* amorphous Hf82Mg10La8 oxide: r2SCAN+rVV10 (remark: a learned potential made the glass) mass density 8.95 g/cc
* Ba1 In1 Sn1 Zn2 (P4/nmm, #129): r2SCAN ρ 6.56 g/cc
* amorphous Zr64Lu18La13Hf5 oxide: r2SCAN+rVV10 (remark: a learned potential made the glass) mass density 6.347 g/cc, elastic modulus 116.395 GPa, average coordination number of the cations 6.378, average bond length 2.197 Å, energy of formation -3.695 eV/atom
* Ba5 Ga4 (C2/m, #12): r2SCAN ρ 5.06 g/cc
* Cu2 Si1 Y1 (Cmcm, #63), NM calculation: r2SCAN ρ 6.03 g/cc, E$_{coh}$ 4.54 eV/atom, density of states at the Fermi level 0.466 per eV per atom
* B1 Hf3 (P$\bar{6}$m2, #187): r2SCAN ρ 12.89 g/cc, energy above the lowest-energy combination of other phases 4 meV per atom, E$_{coh}$ 6.72 eV/atom, density of states at the Fermi level 0.42 per eV per atom
* BaHfN2 (P4/nmm): r2SCAN ρ 7.93 g/cc, energy above the lowest-energy combination of other phases -120 meV per atom
* amorphous In$_{0.62}$Ge$_{0.25}$Al$_{0.08}$Sn$_{0.05}$O$_{1.65}$: r2SCAN+rVV10 (remark: a learned potential made the glass) mass density 6.055 g/cc, elastic modulus 105.299 GPa, average coordination number of the cations 5.350, average bond length 2.054 Å, energy of formation -1.885 eV/atom
* wurtz-stannite Li$_2$CdGeO$_4$: r2SCAN ρ 4.70 g/cc, energy above the lowest-energy combination of other phases -23 meV per atom, E$_{coh}$ 4.37 eV/atom
* Co5 Ru3 Sn11 Te13 (P$\bar{1}$, #2): r2SCAN ρ 7.50 g/cc, energy above the lowest-energy combination of other phases 22 meV per atom, E$_{coh}$ 3.60 eV/atom, density of states at the Fermi level 0.28 per eV per atom
* RaPd5 (P6/mmm): r2SCAN ρ 10.59 g/cc, energy above the lowest-energy combination of other phases -17 meV per atom, E$_{coh}$ 3.96 eV/atom, density of states at the Fermi level 0.94 per eV per atom
* W$_{0.4}$Mo$_{0.31}$Al$_{0.29}$ glass: r2SCAN (remark: a learned potential made the glass) mass density 11.624 g/cc, average coordination number 12.507, average bond length 2.838 Å, energy of formation 0.178 eV/atom
* Co3 V1 (I4/mmm, #139): PBEsol ρ 8.944 g/cc, average nearest-neighbor distance ⟨d$_{NN}$⟩ 2.456 Å, lattice parameter a 3.473 Å, c lattice constant 7.010 Å, average V-site bond length (12 nearest neighbors) 2.463 Å
* Al1 Cu1 Fe1 (P4/nmm, #129): r2SCAN ρ 6.57 g/cc, energy above the lowest-energy combination of other phases 26 meV per atom, E$_{coh}$ 4.25 eV/atom, density of states at the Fermi level 0.45 per eV per atom
* As2 Ba1 Ni1 (Cmcm, #63): r2SCAN ρ 6.64 g/cc
* Al1 Sc4 Zn3 (R$\bar{3}$m, #166): r2SCAN ρ 4.47 g/cc, energy above the lowest-energy combination of other phases -1 meV per atom, density of states at the Fermi level 0.70 per eV per atom
* reidite (ZrSiO$_4$) (I4$_1$/a, #88): r2SCAN ρ 5.15 g/cc, E$_{coh}$ 6.97 eV/atom [experiment: density = 5.19 g/cm³ (scheelite type)]
* Bi8 Ir1 O15 (Cm, #8): r2SCAN ρ 9.22 g/cc, E$_{coh}$ 4.00 eV/atom, density of states at the Fermi level 0.136 per eV per atom
* Co7 Fe1 (Fm$\bar{3}$m, #225): r2SCAN ρ 8.87 g/cc, E$_{coh}$ 4.73 eV/atom, density of states at the Fermi level 0.60 per eV per atom
* Mo2 S6 W1 (P3m1, #156): r2SCAN+rVV10 ρ 5.62 g/cc
* Au1 La8 Pt5 (I$\bar{4}$, #82): r2SCAN ρ 9.77 g/cc
* YSb3 (Pmm2): r2SCAN+rVV10 ρ 6.26 g/cc
* As7 Au1 In24 Se24 (P1, #1): r2SCAN+rVV10 ρ 5.46 g/cc, energy above the lowest-energy combination of other phases 48 meV per atom, E$_{coh}$ 3.28 eV/atom
* Ca3 Co4 Ge4 (I$\bar{4}$3m, #217): r2SCAN ρ 5.58 g/cc, energy above the lowest-energy combination of other phases 19 meV per atom, E$_{coh}$ 4.13 eV/atom, density of states at the Fermi level 0.52 per eV per atom
* Ca1 Mg2 N2 (P$\bar{3}$m1, #164): r2SCAN ρ 2.97 g/cc, energy above the lowest-energy combination of other phases -47 meV per atom, E$_{coh}$ 4.01 eV/atom
* Ba3 Ca3 Sr8 (C2/m, #12): r2SCAN ρ 2.59 g/cc
* Ni5SnTe2 (I4/mmm): r2SCAN+rVV10 ρ 8.24 g/cc, energy above the lowest-energy combination of other phases -31 meV per atom, E$_{coh}$ 4.34 eV/atom, density of states at the Fermi level 0.47 per eV per atom
* amorphous Ta$_{0.51}$Te$_{0.49}$O$_{2.255}$: r2SCAN+rVV10 (remark: a learned potential made the glass) mass density 6.527 g/cc, elastic modulus 66.212 GPa, average coordination number of the cations 4.835, average bond length 1.959 Å, energy of formation -2.155 eV/atom
* InGa2AlSb4 (Amm2): HSE06 ρ 5.225 g/cc, average nearest-neighbor distance ⟨d$_{NN}$⟩ 2.683 Å, lattice parameter a 4.419 Å, lattice constant b 8.834 Å, c lattice constant 12.51 Å, avg. distance from In to its 4 NNs 2.782 Å
* CrIr (P4/mmm): r2SCAN ρ 14.90 g/cc, E$_{coh}$ 5.55 eV/atom, density of states at the Fermi level 1.307 per eV per atom
* C1 Ca1 V1 (P4/nmm, #129): r2SCAN ρ 3.28 g/cc, energy above the lowest-energy combination of other phases 195 meV per atom, E$_{coh}$ 5.02 eV/atom, density of states at the Fermi level 0.45 per eV per atom
* H2 Mn8 Ti7 Zn1 (Cmmm, #65): r2SCAN ρ 5.83 g/cc, E$_{coh}$ 3.74 eV/atom, density of states at the Fermi level 0.83 per eV per atom